DFT results

compound; symmetry; theory; result
hexagonal Y3Rh2PtSn3; P-62m; DFT (r2SCAN); "Pt–Sn nearest-neighbor distance 2.79 Å; Rh–Sn nearest-neighbor distance 2.79 Å; Y–Rh nearest-neighbor distance 3.01 Å"
rhombohedral Rb3La3US8; R-3m; r²SCAN+rVV10; "U–S nearest-neighbor distance 2.74 Å; La–S nearest-neighbor distance 2.89 Å; Rb–S nearest-neighbor distance 3.36 Å"
Rb2YBiO4; P2/m; DFT (r2SCAN); "Y–O nearest-neighbor distance 2.31 Å; Bi–O nearest-neighbor distance 2.42 Å; Rb–O nearest-neighbor distance 2.87 Å"
monoclinic Na2MnTe3; C2/m; r²SCAN+rVV10; "Mn–Te nearest-neighbor distance 2.74 Å; Na–Te nearest-neighbor distance 3.01 Å"
trigonal SrCrReO6; P312; r²SCAN+U; "Re–O nearest-neighbor distance 1.88 Å; Cr–O nearest-neighbor distance 1.97 Å; Sr–O nearest-neighbor distance 2.53 Å"
tetragonal Fe2Rh4InGa; P4/mmm; DFT (r2SCAN); "Fe–Rh nearest-neighbor distance 2.59 Å; Rh–Ga nearest-neighbor distance 2.59 Å; Rh–In nearest-neighbor distance 2.70 Å"
Nb2NiB2; Cmmm; DFT (r2SCAN); "d_NN(B–B) 1.80 Å; Ni–B nearest-neighbor distance 2.31 Å; Nb–B nearest-neighbor distance 2.39 Å"
CuMoO4-III; -; DFT (r2SCAN); "Mo–O nearest-neighbor distance 1.76 Å; Cu–O nearest-neighbor distance 1.93 Å"
monoclinic Ba3Zn2Ga; C2/c; DFT (r2SCAN); "Zn–Ga nearest-neighbor distance 2.48 Å; d_NN(Zn–Zn) 2.48 Å; Ba–Zn nearest-neighbor distance 3.39 Å"
tetragonal Ca2Mn2Si3O12; I41/acd; r²SCAN+U; "Si–O nearest-neighbor distance 1.62 Å; Mn–O nearest-neighbor distance 1.89 Å; Ca–O nearest-neighbor distance 2.29 Å"
triclinic AmCl4; P-1; r²SCAN+rVV10; "d_NN(Cl–Cl) 2.09 Å; Am–Cl nearest-neighbor distance 2.70 Å"
ThSe4Br6; P-1; r²SCAN+rVV10; "d_NN(Se–Se) 2.32 Å; Th–Br nearest-neighbor distance 2.81 Å"
C13H10CrO5; P-1; r²SCAN+rVV10; "H–O nearest-neighbor distance 1.01 Å; H–C nearest-neighbor distance 1.08 Å; C–O nearest-neighbor distance 1.16 Å; d_NN(C–C) 1.33 Å; Cr–C nearest-neighbor distance 1.82 Å"
tetragonal La2Ir4AgGe3; P-4m2; DFT (r2SCAN); "Ir–Ge nearest-neighbor distance 2.44 Å; Ir–Ag nearest-neighbor distance 2.64 Å; La–Ir nearest-neighbor distance 3.17 Å"
tetragonal LiAcPt2In; I-4m2; DFT (r2SCAN); "Li–Pt nearest-neighbor distance 2.74 Å; Pt–In nearest-neighbor distance 2.74 Å; Ac–Pt nearest-neighbor distance 3.23 Å"
LaAu2Ga3; P6/mmm; DFT (r2SCAN); "Au–Ga nearest-neighbor distance 2.72 Å; La–Au nearest-neighbor distance 3.23 Å"
tetragonal CuMnTeO6; P42nm; r²SCAN+U; "Mn–O nearest-neighbor distance 1.93 Å; Te–O nearest-neighbor distance 1.93 Å; Cu–O nearest-neighbor distance 2.00 Å"
monoclinic BiFe2GaO6; C2/c; r²SCAN+U; "Ga–O nearest-neighbor distance 1.81 Å; Fe–O nearest-neighbor distance 1.90 Å; Bi–O nearest-neighbor distance 2.35 Å"
cubic In7Br9; Pa-3; r²SCAN+rVV10; In–Br nearest-neighbor distance 2.69 Å
monoclinic BePH3; C2; r²SCAN+rVV10; "P–H nearest-neighbor distance 1.42 Å; Be–H nearest-neighbor distance 1.46 Å"
cubic AgCu3Cr4O12; Im-3; r²SCAN+U; "Cu–O nearest-neighbor distance 1.86 Å; Cr–O nearest-neighbor distance 1.94 Å; Ag–O nearest-neighbor distance 2.61 Å"
GaCr2O6; P42/mnm; r²SCAN+U; "Cr–O nearest-neighbor distance 1.87 Å; Ga–O nearest-neighbor distance 1.95 Å"
rhombohedral Nb2MoSe4S2; R3m; r²SCAN+rVV10; "Mo–S nearest-neighbor distance 2.45 Å; Nb–Se nearest-neighbor distance 2.58 Å"
orthorhombic La5Ag2N2; Ima2; r²SCAN+rVV10; "La–N nearest-neighbor distance 2.32 Å; La–Ag nearest-neighbor distance 3.09 Å"